Computed values

AgF4Pd (space group C2/m), T/K = 300 / r²SCAN / median group velocity of heat-carrying phonons along the direction of lowest thermal conductivity: 2.0 km/s / median relaxation time of heat-carrying phonons along the lowest-κ direction: 3.1 ps
NdOSbZn (space group P4/nmm), T/K = 600 / r²SCAN / median group velocity of heat-carrying phonons along the direction of highest thermal conductivity: 1.7 km/s / median lifetime of heat-carrying phonons along the direction of highest thermal conductivity: 2.3 ps
AgRbTe (space group P63/mmc), T/K = 300 / r2SCAN+rVV10 / median group velocity of heat-carrying phonons along the direction of highest thermal conductivity: 1.5 km/s / median lifetime of heat-carrying phonons along the direction of highest thermal conductivity: 12 ps
PtSnS4 (space group C2/m), at 300 K / r2SCAN+rVV10 / median group velocity of heat-carrying phonons along the direction of lowest thermal conductivity: 1.4 km/s / median relaxation time of heat-carrying phonons along the lowest-κ direction: 100 ps
BaGeTeO6 (space group P312), at 300 K / r²SCAN / median group velocity of heat-carrying phonons along the direction of lowest thermal conductivity: 1.9 km/s / median relaxation time of heat-carrying phonons along the lowest-κ direction: 15 ps
antimony trisulfide (Sb2S3) (space group P21/c), T/K = 300 / r2SCAN+rVV10 / median group velocity of heat-carrying phonons along the direction of highest thermal conductivity: 1.5 km/s / median lifetime of heat-carrying phonons along the direction of highest thermal conductivity: 14 ps
bismuth disulfide (BiS2) (space group C2/m), T/K = 300 / r2SCAN+rVV10 / median group velocity of heat-carrying phonons along the direction of lowest thermal conductivity: 0.94 km/s / median relaxation time of heat-carrying phonons along the lowest-κ direction: 18 ps
PaS8Sc3Tl3 (space group R-3m), T/K = 600 / r2SCAN+rVV10 / median group velocity of heat-carrying phonons along the direction of highest thermal conductivity: 1.3 km/s / median lifetime of heat-carrying phonons along the direction of highest thermal conductivity: 1.7 ps
CaCoN (space group P42/mmc), at 300 K / r²SCAN / median group velocity of heat-carrying phonons along the direction of lowest thermal conductivity: 2.1 km/s / median relaxation time of heat-carrying phonons along the lowest-κ direction: 17 ps
CrF4In (space group C2/c), T/K = 300 / r2SCAN+U / median group velocity of heat-carrying phonons along the direction of highest thermal conductivity: 2.0 km/s / median lifetime of heat-carrying phonons along the direction of highest thermal conductivity: 0.64 ps
Co3MgNiO8 (space group R-3m), T/K = 600 / r2SCAN+U / median group velocity of heat-carrying phonons along the direction of lowest thermal conductivity: 2.5 km/s / median relaxation time of heat-carrying phonons along the lowest-κ direction: 8.2 ps
MnO8P2Sr (space group P-3), T/K = 300 / r2SCAN+U / median group velocity of heat-carrying phonons along the direction of highest thermal conductivity: 2.2 km/s / median lifetime of heat-carrying phonons along the direction of highest thermal conductivity: 1.1 ps
O6Pt2Sn (space group C2/m), T/K = 600 / r2SCAN+rVV10 / median group velocity of heat-carrying phonons along the direction of highest thermal conductivity: 3.4 km/s / median lifetime of heat-carrying phonons along the direction of highest thermal conductivity: 9.3 ps
CrSe4Te2W2 (space group Pc), T/K = 600 / r2SCAN+rVV10 / median group velocity of heat-carrying phonons along the direction of lowest thermal conductivity: 1.1 km/s / median relaxation time of heat-carrying phonons along the lowest-κ direction: 51 ps
Eu3As2S8 (space group R-3c), at 300 K / r2SCAN+rVV10 / median group velocity of heat-carrying phonons along the direction of highest thermal conductivity: 1.9 km/s / median lifetime of heat-carrying phonons along the direction of highest thermal conductivity: 3.4 ps
sodium aluminum tungstate (NaAlW2O8) (space group C2/c), T/K = 300 / r²SCAN / median group velocity of heat-carrying phonons along the direction of highest thermal conductivity: 1.8 km/s / median lifetime of heat-carrying phonons along the direction of highest thermal conductivity: 3.4 ps
La2OS2 (space group Cmc21), T/K = 300 / r²SCAN / median group velocity of heat-carrying phonons along the direction of lowest thermal conductivity: 1.9 km/s / median relaxation time of heat-carrying phonons along the lowest-κ direction: 10 ps
PtRb2Se2 (space group Immm), T/K = 300 / r2SCAN+rVV10 / median group velocity of heat-carrying phonons along the direction of lowest thermal conductivity: 1.1 km/s / median relaxation time of heat-carrying phonons along the lowest-κ direction: 13 ps
Co3H2K2O10V2 (space group C2/m), T/K = 300 / r2SCAN+U / median group velocity of heat-carrying phonons along the direction of highest thermal conductivity: 2.4 km/s / median lifetime of heat-carrying phonons along the direction of highest thermal conductivity: 7.8 ps
NiPtS4 (space group P2/m), T/K = 300 / r2SCAN+rVV10 / median group velocity of heat-carrying phonons along the direction of lowest thermal conductivity: 1.1 km/s / median relaxation time of heat-carrying phonons along the lowest-κ direction: 67 ps
magnesium selenide (MgSe) (space group P63/m), T/K = 300 / r2SCAN+rVV10 / median group velocity of heat-carrying phonons along the direction of lowest thermal conductivity: 1.3 km/s / median relaxation time of heat-carrying phonons along the lowest-κ direction: 43 ps
B2K2Se7 (space group C2/c), T/K = 300 / r2SCAN+rVV10 / median group velocity of heat-carrying phonons along the direction of highest thermal conductivity: 1.4 km/s / median lifetime of heat-carrying phonons along the direction of highest thermal conductivity: 11 ps
AsBa2SbZn (space group P21/m), T/K = 300 / r2SCAN+rVV10 / median group velocity of heat-carrying phonons along the direction of highest thermal conductivity: 1.3 km/s / median lifetime of heat-carrying phonons along the direction of highest thermal conductivity: 7.9 ps
Al4CdP4Se (space group R3m), T/K = 600 / r²SCAN / median group velocity of heat-carrying phonons along the direction of lowest thermal conductivity: 2.4 km/s / median relaxation time of heat-carrying phonons along the lowest-κ direction: 25 ps
niobium dioxide (NbO2) (space group P-1), T/K = 300 / r²SCAN / median group velocity of heat-carrying phonons along the direction of highest thermal conductivity: 2.9 km/s / median lifetime of heat-carrying phonons along the direction of highest thermal conductivity: 8.6 ps
MnO6TeZn (space group P-31c), T/K = 300 / r2SCAN+U / median group velocity of heat-carrying phonons along the direction of lowest thermal conductivity: 2.0 km/s / median relaxation time of heat-carrying phonons along the lowest-κ direction: 8.6 ps
O7Ta2Th (space group C2/m), T/K = 300 / r²SCAN / median group velocity of heat-carrying phonons along the direction of lowest thermal conductivity: 2.2 km/s / median relaxation time of heat-carrying phonons along the lowest-κ direction: 4.2 ps
ytterbium oxychloride (YbOCl) (space group R-3m), T/K = 600 / r2SCAN+rVV10 / median group velocity of heat-carrying phonons along the direction of highest thermal conductivity: 2.0 km/s / median lifetime of heat-carrying phonons along the direction of highest thermal conductivity: 8.5 ps
BeNaSb (space group P63/mmc), T/K = 600 / r²SCAN / median group velocity of heat-carrying phonons along the direction of highest thermal conductivity: 2.3 km/s / median lifetime of heat-carrying phonons along the direction of highest thermal conductivity: 4.6 ps
LuRb2S4Sc (space group P-3m1), T/K = 300 / r2SCAN+rVV10 / median group velocity of heat-carrying phonons along the direction of highest thermal conductivity: 1.6 km/s / median lifetime of heat-carrying phonons along the direction of highest thermal conductivity: 11 ps
CuAuF5 (space group P-1), at 300 K / r²SCAN / median group velocity of heat-carrying phonons along the direction of highest thermal conductivity: 1.6 km/s / median lifetime of heat-carrying phonons along the direction of highest thermal conductivity: 2.6 ps
BaO9V4 (space group P2/c), T/K = 300 / r2SCAN+U / median group velocity of heat-carrying phonons along the direction of lowest thermal conductivity: 1.7 km/s / median relaxation time of heat-carrying phonons along the lowest-κ direction: 15 ps